DFT results

When HgCdMg2Te4 in #82 is calculated with GLLB-SC, the electron effective mass is 0.16 m0.
We ran GGA-PBEsol on CdK4P2 in #166 and found that its electron effective mass is 0.26 m0.
We ran r²SCAN on Be3ZnCsF9 in #188 and found that its electron effective mass is 0.61 m0.
When C6H8B2O4 in #2 is calculated with TM, the electron effective mass is 1.63 m0.
We ran r²SCAN on TaLiS3 in #62 (biaxially strained by +3% in the (010) plane) and found that its electron effective mass is 0.92 m0.
When NbZnLaPbO6 in #146 is calculated with r²SCAN (remark: doubtful), the electron effective mass is 1.65 m0.
We ran r²SCAN on Ho2Si4CN6 in P21/c and found that its electron effective mass is 1.70 m0.
We ran r²SCAN+rVV10 on C2H8Li2N8O8 in #15 and found that its electron effective mass is 21.00 m0.
When Ag2SiS3 in #14 (biaxially strained by +3% in the (001) plane) is calculated with r²SCAN, the electron effective mass is 0.26 m0.
We ran r²SCAN+rVV10 on C6H5BF2O2 in #14 and found that its electron effective mass is 3.50 m0.
We ran MS-PBEl on AcCsTe2 in #166 and found that its electron effective mass is 0.52 m0.
We ran r²SCAN on Ru2Sr4O9 in #150 and found that its electron effective mass is 23.00 m0.
When TaIrCsO6 in #74 is calculated with r²SCAN, the electron effective mass is 1.50 m0.
When AlSCl in #29 is calculated with r²SCAN+rVV10, the electron effective mass is 1.10 m0.
When NbGaO4 in #30 is calculated with GGA-PBEsol (remark: doubtful), the electron effective mass is 1.48 m0.
We ran r²SCAN+rVV10 on Cs3SbS4 in #62 and found that its electron effective mass is 0.87 m0.
When NiP2O7 in #148 is calculated with r²SCAN+U, the electron effective mass is 2.20 m0.
When RbCsMgBr4 in I4mm is calculated with GGA-PBEsol, the electron effective mass is 0.34 m0.
When CdAcIO6 in #149 is calculated with r²SCAN, the electron effective mass is 0.50 m0.
We ran r²SCAN+rVV10 on AcCe2K3S6 in #12 and found that its electron effective mass is 8.60 m0.
When C20H8S2 in P21/c (at 4.5 GPa) is calculated with HSE06+D3(BJ), the electron effective mass is 2.38 m0.
We ran OFR2 on HfTeS4 in #12 (remark: doubtful) and found that its electron effective mass is 0.39 m0.
We ran r²SCAN on RuAgF6 in #163 and found that its electron effective mass is 18.00 m0.
We ran r²SCAN on Ba2Cu3F12 in P-1 and found that its electron effective mass is 1.50 m0.